{"formula": "zinc-blende gallium phosphide", "case": "Au hopping between interstitial positions, q=-1", "xc": "RPA+ on r²SCAN's orbitals", "remark": "r2SCAN's gap at that k-point is only 0.32 eV in one structure, and the RPA is unsure at small gaps; r2SCAN's own value at that k-point differs by 0.33 eV from that with the cell's usual sampling, so the defect's levels disperse or its state differs", "migration barrier in all three dimensions [eV]": 1.15}
{"formula": "MgRh8", "sg": "I4/mmm", "xc": "r2SCAN", "electronic density of states at the Fermi level N(EF) [per eV per atom]": 1.35}